Simulation summary

formula, symmetry, theory, result
FeO(OH)·H2O, P21/c, r2SCAN+U+rVV10, volume per atom 7 Å^3/atom
BiRbSTe, "R3m, no. 160", GGA-PBEsol, computed band gap E_g 1.4 eV